Simulation summary

Calculations on KPuGeO₅ (space group C2/c) with r²SCAN+U yield a sizes of spin moments (with spin-orbit coupling, Pu) of 2.55 μB and a net spin moment (with spin-orbit coupling) of 2.85 μB per formula unit. Calculations on MnCo₅Ga₄ (space group P4/mmm) with r²SCAN yield a nearest neighbours (Co–Ga) of 2.45 Å and a nearest neighbours (Mn–Co) of 2.49 Å. Calculations on amorphous Al74Sr26 oxide with r²SCAN+rVV10 (remark: a learned potential made the glass) yield a mean Born charge (Al) of 2.57 e, a mean Born charge (O) of -1.85 e and a mean Born charge (Sr) of 2.43 e. With r²SCAN, we obtain for La₂NiSnO₆ (space group P4/mmm) (at 1.5 GPa) a lattice constant a of 3.965 Å, a lattice constant c of 8.049 Å, a density of 7.234 g/cm³, a mean distance to the nearest neighbour of 2.119 Å, a shortest distance from La to its first shell of neighbours of 2.638 Å and a longest distance from La to its first shell of neighbours of 3.024 Å. Calculations on silver aluminum selenide (110) (I4̄2d)/silver indium sulfide (110) (I4̄2d), coincidence cell 2 with r²SCAN+rVV10 (remark: not checked against measurements) yield a valence offset (film less substrate) of -0.06 eV and a conduction offset (film less substrate) of 0.93 eV. Calculations on sodium chloride (110) (Fm3̄m)/SiGe (110) (F4̄3m) with r²SCAN+rVV10 with HSE06 band edges yield a valence offset (film less substrate) of -4.58 eV and a conduction offset (film less substrate) of 1.09 eV. Calculations on CdGaSbS (space group R3m) with r²SCAN + spin-orbit coupling (remark: The undoped crystal's own electrons and holes change the coefficient by 10 μV/K or more up to 10¹⁸ per cm³ at 600 K and up to 10¹⁹ at 900 K, and the second set's often at heavier doping and lower temperature too. Those values hang on the gap, and on giving electrons and holes the same relaxation time. r2SCAN usually makes a gap too narrow. HSE06 gives these bands a gap of 0.68 eV) yield a undoped Seebeck coefficient with scattering by density of states (300 K) of -419 μV/K, a undoped Seebeck coefficient with scattering by density of states (600 K) of -255 μV/K and a undoped Seebeck coefficient with scattering by density of states (900 K) of -194 μV/K. Calculations on Cu₂CdGeTe₃Se (space group Cm) with HSE06 + spin-orbit coupling yield a undoped Seebeck coefficient (third, 300 K) of -347 μV/K, a undoped Seebeck coefficient (third, 600 K) of -216 μV/K and a undoped Seebeck coefficient (third, 900 K) of -158 μV/K. With r²SCAN, we obtain for ScHf₃Ni₄ (space group Pm) a plasma frequency of 3.10 eV, a rms Fermi velocity of 3.02 ×10⁵ m/s, a resistivity times mean free path of 16.9 ×10⁻¹⁶ Ω m², a lowest plasma frequency of 2.95 eV, a highest plasma frequency of 3.23 eV and a resistivity times mean free path along best axis of 14.5 ×10⁻¹⁶ Ω m². With r²SCAN, we obtain for Ti3Nb (space group Pmmn) (+1.5% shear strain between [100] and [010]) a density of states within about 0.2 eV of the Fermi level of 1.184 states/eV per atom, an energy relative to the unstrained cell of 0.470 meV/atom and a shear stress of 0.557 GPa. With r²SCAN+rVV10, we obtain for R-3m Bi2Se3(0001) on P-3m1 Ge2As2Te5(0001) a work of separation of 0.328 J/m² and a shortest distance across of 3.75 Å. With r²SCAN+rVV10 and r²SCAN, we obtain for GaAlTe₃ (space group Cc) an elastic constant (C11) of 61.8 GPa, an elastic constant (C12) of 18.5 GPa, an elastic constant (C13) of 13.3 GPa, an elastic constant (C22) of 52.9 GPa, an elastic constant (C23) of 12.2 GPa and an elastic constant (C33) of 76.0 GPa.